DFT results

Y2Ni12Si7 (yttrium nickel silicide) (space group P-6, hexagonal)
functional: r²SCAN
ΔE_hull: 13 meV per atom
E_coh: 5.28 eV atom⁻¹
density of states at the Fermi energy: 0.41 per eV per atom
Sommerfeld constant without mass enhancement: 20.4 mJ/(mol K²)
density: 6.78 g/cm3

Fe2CuZn intermetallic (space group Cmm2, orthorhombic)
functional: r²SCAN
ΔE_hull: 67 meV per atom
E_coh: 3.66 eV atom⁻¹
density of states at the Fermi energy: 0.39 per eV per atom
Sommerfeld constant without mass enhancement: 3.64 mJ/(mol K²)
density: 8.20 g/cm3

Pd8TeSe2 (space group C2/m, monoclinic)
functional: r²SCAN
ΔE_hull: 72 meV per atom
E_coh: 3.84 eV atom⁻¹
density of states at the Fermi energy: 0.48 per eV per atom
Sommerfeld constant without mass enhancement: 12.3 mJ/(mol K²)
density: 10.39 g/cm3
ΔE_f with SOC: -0.183 eV atom⁻¹

Sc5Rh6Sn intermetallic (space group Immm, orthorhombic)
functional: r²SCAN
ΔE_hull: 10 meV per atom
E_coh: 5.69 eV atom⁻¹
density of states at the Fermi energy: 0.43 per eV per atom
Sommerfeld constant without mass enhancement: 12.2 mJ/(mol K²)
density: 8.07 g/cm3
ΔE_f with SOC: -1.017 eV atom⁻¹